We ran r²SCAN on NiZn₆ (space group Cmcm) and found that its C11 is 167 GPa, its C12 is 67.5 GPa, its C13 is 79.4 GPa, its C22 is 146 GPa, its C23 is 79.7 GPa and its C33 is 139 GPa. When Sr₂Au₄ZnGe₃ (space group P4̄m2) is calculated with r²SCAN, the dNN(Au–Ge) is 2.55 Å, the dNN(Au–Zn) is 2.61 Å and the dNN(Sr–Ge) is 3.40 Å. We ran r²SCAN on Y2Rh2Cu (space group Immm) and found that its real dielectric function ε1(633 nm) is 2.1 and its Im(ε) at 633 nm is 16. When an AuCu₅(100) slab (space group Cmmm) (5.5 Å film) is calculated with GGA-PBEsol, the E_surf is 1.71 J m⁻². We ran OFR2 on V(Pd)⁰ in Hf₃Pd₄Ge₂Si₂ (space group C2/m) (33-atom cell, from the pure elements) (remark: doubtful: it includes the strain energy of another functional's geometry) and found that its formation energy E_f is 1.88 eV. We ran r²SCAN on europium hexaboride (space group Pm3̄m) and found that its principal component of the electric field gradient at the boron site is -1.16 ×10²¹ V/m², its ηQ(B) is 0.00, its abs(CQ) for B is 1.13 MHz and its frequency of the uppermost B NQR line is 0.567 MHz. When TeAsCl (space group P6₃mc) is calculated with MACE-MPA-0+D3(BJ) (machine-learned potential), the cell volume per atom is 28.0 A^3/atom. When SnSi4O9 (space group C2) (at 3 GPa) is calculated with G0W0+BSE, the binding energy E_bind of the lowest momentum-direct exciton is 0.735 eV, the spectral position of the lowest-energy bright exciton is 4.700 eV and the n(589 nm) with excitonic effects is 1.905.